Q: What does r2SCAN give for CaCm$_{2}$S$_{4}$ in No. 122?
A: The heat of formation is -2.30 eV/atom.

Q: What does r2SCAN give for a dilute B solute on Ge's site in A15 Mo3Ge in Pm-3n (remark: with a chemical potential of -0.62 eV for the replaced atom)?
A: The solution energy referenced to the solute's elemental chemical potential is 0.68 eV.